Simulation summary

AgCu3 in No. 65
functional: r²SCAN
imaginary dielectric function ε_2 (interband only) at 3 eV: 6.0
imaginary dielectric function ε_2 (interband only) at 5 eV: 5.3

AuGa5Rh6 in No. 65
functional: r²SCAN
Rh 4d electron count per atom (filled states): 8.4
occupied Rh 4d band center relative to the Fermi level: -2.67 eV
Au 5d electron count per atom (filled states): 9.6
occupied Au 5d band center relative to the Fermi level: -4.72 eV
Ga 4s electron count per atom (filled states): 1.0
occupied Ga 4s band center relative to the Fermi level: -7.75 eV